Simulation summary

1. tetragonal SrZrO3 [I4/mcm], Zr on Sr's site: r2SCAN with HSE06 band edges (remark: further charges may be stable; The perfect crystal gains by a distortion that a defect or a carrier set off in another calculation, so it is probably unstable at 0 K, and these numbers are for the undistorted form) transition level above valence band (+2/+1) 4.50 eV, transition level below conduction band (+2/+1) 0.72 eV